Formula; Symmetry; Case; Method; Result
rhombohedral As2 Ga7 P3 Sb2; No. 160; +2.4% shear strain between [11-20] and [0001]; DFT-r2SCAN; lowest zone-center optical phonon frequency (negative if imaginary) 33.25 1/cm
orthorhombic B6 Nb1 Ta4(101) surface; No. 65; -; DFT-r2SCAN; specific surface energy 3.10 J/m2
tetragonal Al1 Mn2 Si1; No. 139; -; DFT-r2SCAN; "absorption cross section per particle volume (C_abs/V) for a small sphere immersed in water, 400 to 700 nm 12 μm²/μm³; absorption cross section per particle volume (C_abs/V) for a small sphere immersed in water, 700 to 1350 nm 4.9 μm²/μm³"
monoclinic CmSbO4; No. 14; -; r2SCAN shifted to the HSE06 gap; "lowest photon energy with direct absorption coefficient α_dir ≥ 1 μm⁻¹ 3.62 eV; calculated offset of the absorption onset above the band gap 0.41 eV; lowest photon energy with direct absorption coefficient α_dir ≥ 10 μm⁻¹ 5.18 eV; α_direct at λ = 589 nm 0.00 per μm; ideal solar cell efficiency for a 0.5 μm thick absorber with direct absorption only 1.0 %"
Sc4PdPt2Au; R-3m; -; DFT-r2SCAN; bulk resistivity times mean free path along the axis where the product is largest 11.1 ×10⁻¹⁶ Ω m²
tetragonal Co3 Cu1; No. 139; -; DFT-r2SCAN; lowest zone-center optical phonon frequency (negative if imaginary) 175.9 1/cm
Rb3Au2TlSb2; Pm; -; r2SCAN+rVV10; "hole effective mass along the b axis 0.31 m_0; mh* at 5° from [101] 0.44 m_0; mh* at 11° from [10−1] 0.72 m_0"
monoclinic I8 K1 Te2; No. 12; -; r2SCAN+rVV10; formation enthalpy -0.39 eV/atom
monoclinic Br4 Cl2 Th1 Tl2; No. 12; -; r2SCAN+rVV10; "electron effective mass m* along a direction tilted 18° from the reciprocal axis a* 0.39 m_0; electron effective mass along b 0.50 m_0; electron effective mass at 18° from the c axis 0.85 m_0"
cubic B6 Co21 Ga2; No. 225; -; BEEF-vdW; net magnetization 0.75 μB/atom
tetragonal Mg4 Pd5 Sn1; No. 123; -; DFT-r2SCAN; "ε1 at 633 nm -9.9; absorptive part ε2 of the complex permittivity for 633 nm light 7.1"
rhombohedral C4 Cr4 N1 W1; No. 166; -; DFT-r2SCAN; "D(E) averaged from about 0.2 eV below to about 0.2 eV above EF 0.519 states/eV per atom; spin polarization ratio near the Fermi energy 68.14 %; largest atomic spin magnetic moment 2.373 μB"